Computed values

We ran DFT (r2SCAN) on MnNi4Pt5 [Pmmm, orthorhombic] and found that its product of resistivity and electron mean free path along the least favourable axis is 13.0 ×10⁻¹⁶ Ω m² and its spin polarisation of the current is 32 %.
We ran DFT (r2SCAN) on BaPt2SnAs [P21/m] and found that its interband imaginary permittivity ε″ at 0.5 eV is 39, its interband imaginary permittivity ε″ at 0.75 eV is 34, its interband imaginary permittivity ε″ at 1 eV is 27, its interband imaginary permittivity ε″ at 1.25 eV is 29, its interband imaginary permittivity ε″ at 1.5 eV is 26 and its interband imaginary permittivity ε″ at 2 eV is 13.
We ran hybrid DFT (HSE06) on Y2LuAlS6 [R3] (on the lattice of Y2ScAlS6) and found that its calculated lowest direct band-gap energy E_dir is 3.472 eV.
We ran r²SCAN with HSE06 band edges on the Zr5Si3/Si(111) interface, with Ca segregation (remark: this method failed its lab check) and found that its E_c − E_F at the interface is 0.39 eV and its E_F − E_v at the interface is 0.73 eV.
We ran r²SCAN+rVV10 on the (110) surface of MgCdGe2As4 [I-4] (ending in As over MgGe, from the bulk band edges) and found that its VBM depth below vacuum is 5.1 eV.
When Sr2CN2ClBr [Cm, monoclinic] is calculated with DD-r²SCANH, the calculated lowest direct band-gap energy E_dir is 7.316 eV.
When Mn2GeO4 [Pnma, orthorhombic] is calculated with r²SCAN+U, the net magnetic moment μ is 0.0 μB per atom.
We ran hybrid DFT (HSE06) on Mg3VO4 [P63/mmc] and found that its calculated smallest valence-to-conduction band separation at the same k-point is 3.07 eV.
When CoMn2O4 [I4_1/amd, tetragonal] is calculated with r²SCAN+U, the elastic stiffness C11 is 297 GPa, the elastic stiffness C12 is 90.0 GPa, the elastic stiffness C13 is 114 GPa, the elastic stiffness C33 is 187 GPa, the elastic stiffness C44 is 65.3 GPa and the elastic stiffness C66 is 34.2 GPa.
When SrAu2Ga [Pnma] is calculated with DFT (r2SCAN), the density of electronic states at ε_F is 0.23 per eV per atom.
When TlSmSe2 [R-3m, rhombohedral] is calculated with r²SCAN+rVV10, the vibrational contribution to the free energy at 50 K is 17 meV/atom, the vibrational contribution to the free energy at 100 K is 8 meV/atom, the vibrational contribution to the free energy at 200 K is -23 meV/atom, the vibrational contribution to the free energy at 298 K is -66 meV/atom, the vibrational contribution to the free energy at 600 K is -243 meV/atom and the vibrational contribution to the free energy at 1000 K is -537 meV/atom.
We ran SevenNet-l3i5 (machine-learned potential) on Zr3CN [R-3, rhombohedral] (remark: without LO-TO splitting) and found that its highest phonon wavenumber at q = 0 (without LO–TO splitting) is 539 1/cm.
We ran vdW-DF-cx on Ga2Ge2Te7 [C2/m, monoclinic] (remark: doubtful: it includes the strain energy of another functional's geometry) and found that its ΔH_f is 0.1 eV atom⁻¹.
We ran r²SCAN+rVV10 on MgGe3S2Se2 [R-3m, rhombohedral] and found that its calculated energy band gap is 0.5 eV.
We ran DFT (r2SCAN) on Mg2Al5 [C2/c, monoclinic] and found that its C_abs/V of a small sphere in water (400–700 nm) is 2.8 μm²/μm³ and its C_abs/V of a small sphere in water (700–1350 nm) is 0.83 μm²/μm³.
We ran r²SCAN+rVV10 on C7H11O15S2Sc3 [P-1, triclinic] and found that its formation energy relative to the convex hull is 108 meV/atom, its E_coh is 5.14 eV atom⁻¹ and its mass density is 2.28 g/cm^3.